monoclinic Ga2O3, complex of a missing O atom and an Al substitutional on Ga by HSE => metastable (0/+) charge transition level above the VBM 2.19 eV, metastable (0/+) charge transition level below the CBM 1.99 eV
bixbyite In2O3, complex of interstitial O and a Mo substitutional on In by HSE => metastable (2+/3+) charge transition level above the VBM 1.46 eV, metastable (2+/3+) charge transition level below the CBM 1.15 eV, metastable (+/2+) charge transition level above the VBM 0.89 eV, metastable (+/2+) charge transition level below the CBM 1.71 eV
monoclinic ZrO2 (P2_1/c, #14), complex of a missing Zr atom and a Ta substitutional on Zr by PBE0 (remark: the host may rearrange around Ta_Zr–v_Zr(0)) => metastable (-/0) charge transition level above the VBM 2.24 eV
β-Si3N4 (P63/m), Hf on Si's site next to Si on N's site by r²SCAN => metastable (+/2+) charge transition level above the VBM 0.83 eV
alpha-Al2O3, C substitutional on Al by r²SCAN => metastable (2-/-) charge transition level above the VBM 5.25 eV
AlN, complex of a Si substitutional on Al and a Ge substitutional on Al by HSE => metastable (2-/-) charge transition level above the VBM 5.32 eV, metastable (2-/-) charge transition level below the CBM 0.27 eV
HfZrO4 (Pc, #7), complex of a Ga substitutional on Hf and an Al substitutional on Zr, chemically ordered alloy by HSE (remark: some electrons of Al_Zr–Ga_Hf(-4) may be the host's own; the host may rearrange around Al_Zr–Ga_Hf(-4)) => metastable (4-/3-) charge transition level above the VBM 5.21 eV, metastable (4-/3-) charge transition level below the CBM 0.38 eV
4H-SiC (P6_3mc, #186), complex of a S substitutional on C and an O substitutional on C by HSE => metastable (2+/3+) charge transition level above the VBM 0.47 eV, metastable (2+/3+) charge transition level below the CBM 2.67 eV